Calculated properties

We ran HSE06 on Ba2Ga4Te3Se5 [Pm] and found that its unit cell volume is 448.0 Å³ and its number of formula units Z is 1.